First-principles data

[HSE06] triclinic Na₂Be₄(B₂O₅)(BO₃)₂ (space group P1): conventional cell volume (168 atoms) = 1618 Å³
[r²SCAN+D3(BJ)] orthorhombic InSbTe₃ (space group Cmm2): conventional cell volume = 649.8 Å³, number of atoms in the cell = 20, volume per atom = 32.49 Å³
[LDA] rhombohedral ordered HgSe₀.₅Te₀.₅ (space group R-3m): conventional cell volume (hexagonal axes) = 293.9 Å³, number of atoms in the cell = 12
[SevenNet-l3i5+D3(BJ) (machine-learned potential)] monoclinic RbTaOI₄ (space group C2): conventional cell volume = 467.8 Å³, number of formula units Z = 2